1. Ba2Lu2S5 (space group Ima2): PBEsol unit cell volume (36 atoms) 1021 Å³, volume per atom 28.36 Å³
2. Ti2Pt2Au2InAl (space group P-4m2): vdW-DF2 unit-cell volume 148.0 Å³, number of formula units Z 1
3. Fe4Co3As (space group Im-3m): r2SCAN cell volume 188.0 Å³, number of atoms in the cell 16, volume per atom 11.75 Å³
4. FeCo2Zn (space group Fm-3m): SevenNet-0 (machine-learned potential) conventional cell volume (16 atoms) 187.7 Å³
5. Fe3CoCu2 (space group Pmma): r2SCAN cell volume V (12 atoms) 138.7 Å³, volume per atom 11.56 Å³
6. HgCuSTe (space group R3m): MACE-MPA-0 (machine-learned potential) unit-cell volume (hexagonal axes) 627.1 Å³, number of formula units Z 6
7. Y4CoZn3 (space group P4/mmm): r2SCAN unit cell volume 175.0 Å³, number of formula units Z 1, volume per atom 21.88 Å³
8. cubic VN: PW91 cell volume 70.23 Å³, number of formula units Z 4
9. NbTe2 (space group P63/mmc): r2SCAN+rVV10 unit cell volume 161.9 Å³, number of formula units Z 2
10. Y2Rh2In (space group Immm): r2SCAN cell volume (10 atoms) 212.6 Å³
11. Mo2VTe4 (space group P-1): PBEsol unit cell volume (7 atoms) 149.7 Å³
12. IrAlSi6 (space group R-3): r2SCAN cell volume V (hexagonal axes, 24 atoms) 390.0 Å³, volume per atom 16.25 Å³
13. C5H5BrClN (space group Pca21): r2SCAN+D3(BJ) unit cell volume (Z = 4) 642.2 Å³
14. NiAgIn (space group P3m1): r2SCAN volume of the unit cell (Z = 4) 196.6 Å³
15. CaTi4SiN3 (space group Pmma): r2SCAN cell volume V (Z = 2) 262.4 Å³, volume per atom 14.58 Å³
16. V4Ni4GaSi3 (space group P-43m): PBE volume of the conventional unit cell 166.7 Å³, number of formula units Z 1, volume per atom 13.89 Å³